Calculated properties

TiPdTe4 (P2/m) was studied in r2SCAN+rVV10, where its bulk interlayer spacing equals 6.06 Å and its distance of closest approach between atoms of different layers equals 3.57 Å.